Within rigid-ion Morse (force field), Sr4SiGeO8 (F222) is found to have a lowest optical-branch frequency at the BZ center (negative for an imaginary mode) of 50.50 cm-1.

ordered Ba0.8Sr0.2O (I4/m, no. 87) (applied [110]–[001] shear of +2.25%) was studied in r²SCAN+D4, where its lowest optical-branch frequency at the BZ center (negative for an imaginary mode) equals 75.60 cm-1, its ⟨ε∞⟩ equals 3.838 and its directionally averaged long-wavelength refractive index equals 1.959.

Within GGA-PBEsol, HfZrMoNi (P4mm, no. 99) is found to have a lowest optical-branch frequency at the BZ center (negative for an imaginary mode) of 82.33 cm-1.

Within r²SCAN+D3(BJ)-ATM, Y2SiMoO8 (I-4, no. 82) is found to have a lowest optical-branch frequency at the BZ center (negative for an imaginary mode) of 91.73 cm-1, a ⟨ε∞⟩ of 4.307, a directionally averaged long-wavelength refractive index of 2.075 and a signed birefringence (nε − nω) of -0.086.

ordered GaP0.25Sb0.75 (Cm, no. 8) ((001) biaxial strain, ε = -1.6%) was studied in CHGNet 0.3.0 (machine-learned potential), where its lowest optical-branch frequency at the BZ center (negative for an imaginary mode) equals 35.14 cm-1.

Within HSE, HfZrCo2Zn (Imm2, no. 44) is found to have a lowest optical-branch frequency at the BZ center (negative for an imaginary mode) of 93.67 cm-1.

Mg2Zn3Se5 (I4/mmm) was studied in MACE-MPA-0 (machine-learned potential), where its lowest optical-branch frequency at the BZ center (negative for an imaginary mode) equals 31.05 cm-1.

Ba2RuZnN (P4/mmm, no. 123) was studied in HSE, where its lowest optical-branch frequency at the BZ center (negative for an imaginary mode) equals 25.52 cm-1.

Within MACE-MPA-0 (machine-learned potential), CaGeSe2 (Pm, no. 6) is found to have a lowest optical-branch frequency at the BZ center (negative for an imaginary mode) of 59.45 cm-1.

VIrGa (I4mm, no. 107) was studied in MACE-MPA-0 (machine-learned potential), where its lowest optical-branch frequency at the BZ center (negative for an imaginary mode) equals 98.70 cm-1.

NaSc2BiO6 (R3) (at 8 GPa) was studied in revPBE0+SOC, where its lowest optical-branch frequency at the BZ center (negative for an imaginary mode) equals 158.8 cm-1.

CaZr2Pt2 (I4/mmm, no. 139) was studied in GGA-PBEsol, where its lowest optical-branch frequency at the BZ center (negative for an imaginary mode) equals 103.1 cm-1, its phonon contribution to the basal-plane electrical resistivity at 300 K equals 21.83 uOhm cm, its phonon contribution to the c-axis resistivity at 300 K equals 18.01 uOhm cm, its λ equals 0.209 and its mean free path le of conduction electrons at 300 K equals 11.91 nm.